DFT results

Calculations on LaCu2Au (space group P4/mmm) (on the lattice of LaPd2Au) with PET-OMAD-S (machine-learned potential) yield a lowest optical phonon at the zone centre (negative if imaginary) of -92.22 cm⁻¹.
Calculations on Cu3AgCl4 (space group I-42m) (+1.6% equibiaxial strain in (001)) with MACE-MPA-0+D3(BJ) (machine-learned potential) yield a lowest optical phonon at the zone centre (negative if imaginary) of 19.85 cm⁻¹.